First-principles data

r²SCAN+rVV10 gives triclinic C21H24O11 (space group P1, #1) an electron effective mass along a direction 2° from [100] of 20 m_0. r²SCAN predicts that rhombohedral Na3Pa3UN8 (space group R-3m, #166) has a ΔH_f of -1.41 eV per atom. r²SCAN gives tetragonal Ca4Nd4Cu3Al2O16 (space group I4/mmm, #139) an average volume per atom of 12.4 Å^3/atom. r²SCAN+rVV10 gives the cotunnite-type EuCl2 (011) surface (Cl-terminated, with Cl and Eu beneath) a shift of the outer Cl atoms toward the vacuum, relative to the slab midplane of -0.13 Å. r²SCAN gives tetragonal CrMn2CoN (space group P4/mmm, #123) a ΔH_f of -0.26 eV per atom. LDA predicts that triclinic CuAgCdSiSe2Te2 (space group P1, #1) (remark: doubtful: the gap is so narrow that the bands may be inverted) has an electron effective mass of 0.05 m_0. a photodiode's simulation (drift-diffusion, with HSE06's gap and AMSET on r²SCAN's bands) gives Na6ZnO4 (space group P63mc) a photodiode cut-off frequency of 4.52 GHz, a bandwidth-efficiency product (BEP) of 4.52 GHz, a saturation photocurrent per unit area of 242.3 A/cm² and a quantum efficiency under 193 nm illumination of 100 %. r²SCAN gives tetragonal Mg3Pd2In (space group P4/mmm, #123) a ΔH_f of -0.55 eV per atom. r²SCAN+U predicts that Fr2CoSiO4 (space group Cmc21) has a ΔH_f of -2.21 eV per atom. r²SCAN gives tetragonal WFe4Al5 (space group P4/mmm, #123) a free-carrier plasma energy without interband screening of 3.24 eV, a minimum Drude plasma frequency over polarization directions of 2.72 eV, a lowest plasmon frequency of 18.69 eV, a plasmonic quality factor −ε_1/ε_2 at 633 nm of 0.01, a solar absorptance of an opaque sample of 41 % and a visible light transmission (VLT) through a 10 nm film of 22 %. r²SCAN with HSE06 band edges predicts that the point defect Si_{Ga} in tetragonal AgCuGa2Se4 (space group I-4, #82) (Wyckoff site 2b, x = 0, y = 0, z = 0.5, growth conditions minimizing the defect formation energy) has a defect formation energy of the +1 charge state for E_F at the valence band edge of -0.23 eV, a defect formation energy of the 0 charge state for E_F at the valence band edge of 1.06 eV and a defect formation energy of the -1 charge state for E_F at the valence band edge of 3.12 eV. r²SCAN predicts that palmierite-type Sr3V2O8 has an electron density-of-states effective mass of 5.1 m_0, an effective density of states for electrons at T = 300 K of 2.9e+20 cm⁻³, a ΔE to next CB of 0.23 eV, an effective mass (holes) of 3.0 m_0, a m_h* (DOS) of 8.8 m_0 and a N_v at 300 K of 6.6e+20 cm⁻³. r²SCAN gives Sr2InVO6 (space group Fm-3m) a modulus of elasticity in shear of 83.0 GPa, an elastic modulus (E) of 214 GPa, a Poisson's ratio of 0.29, a ρ_calc of 5.75 g/cc, an incompressibility K of 167 GPa and a universal anisotropic index of 0.07. r²SCAN predicts that hexagonal DyAuSn (space group P6_3mc, #186) (remark: 4f levels left out) has a computed energy band gap of 0.00 eV. r²SCAN gives hexagonal Zr6Ge2B (space group P-62m, #189) an average volume per atom of 19.1 Å^3/atom. r²SCAN with HSE06 band edges gives the AlSb (110)–ZrIr3 interface (remark: this method failed its lab check) a Schottky barrier to the conduction band of 1.08 eV and a Schottky barrier to the valence band of 0.49 eV. r²SCAN gives orthorhombic Gd2(CN2)NBr (space group Cmmm, #65) an average volume per atom of 16.6 Å^3/atom. r²SCAN+rVV10 predicts that monoclinic C13H9CoN5O5 (space group C2/c, #15) has an E_above_hull of 321 meV atom⁻¹, a cohesive energy of 5.18 eV per atom and a ρ_calc of 2.01 g/cc. r²SCAN+rVV10 predicts that the point defect V_{La}^0 in tetragonal LaNi2Si2 (space group P4/nmm, #129) (30-atom simulation cell) has a D(E) averaged from about 0.4 eV below to about 0.4 eV above E_F of 0.577 states/eV per atom. r²SCAN predicts that tetragonal DyB2C2 (space group P4/mbm, #127) has a V_zz(B) of 1.46 ×10²¹ V/m², a η of the EFG at B of 0.24, an absolute value of eQV_zz/h at the boron nucleus of 1.43 MHz, a highest B NQR frequency of 0.721 MHz, a V_zz(C) of 1.85 ×10²¹ V/m² and a η of the EFG at C of 0.18. HSE06 + spin-orbit coupling gives orthorhombic Cu2ZnSiTe2Se2 (space group Fmm2, #42) a conductivity-to-relaxation-time ratio (undoped, a direction, 600 K) of 0.0013 ×10¹⁸ per Ω m s, a conductivity-to-relaxation-time ratio (undoped, a direction, 900 K) of 0.045 ×10¹⁸ per Ω m s, a b-axis electrical conductivity per relaxation time σ/τ of the undoped material at 600 K of 0.00044 ×10¹⁸ per Ω m s, a b-axis electrical conductivity per relaxation time σ/τ of the undoped material at 900 K of 0.015 ×10¹⁸ per Ω m s, a σ_cc/τ at zero doping and T = 600 K of 0.00057 ×10¹⁸ per Ω m s and a σ_cc/τ at zero doping and T = 900 K of 0.019 ×10¹⁸ per Ω m s. r²SCAN+rVV10 gives triclinic Mg(CF4)3(PF6)2 (space group P1, #1) a ΔH_f of -2.49 eV per atom. r²SCAN+rVV10 gives SrCa2P2 (space group P-3m1) a bulk/shear modulus ratio of 1.75, a longitudinal elastic wave velocity (v_l) of 5.42 km s⁻¹, a shear wave velocity of 3.08 km s⁻¹, a Debye-averaged speed of sound of 3.43 km s⁻¹, a Debye temperature (Θ_D) of 335 K and a minimal lattice thermal conductivity (k_min) of 0.69 W/m-K. HSE06 with independent particles, at 589 nm gives fluorite CaF2 (wavelength: 589) a refractive index n at 589 nm from the HSE06 band structure (below the direct band gap) of 1.45 and an optical birefringence at λ = 589 nm calculated from HSE06 bands (provided ħω is below the direct bandgap) of 0.000.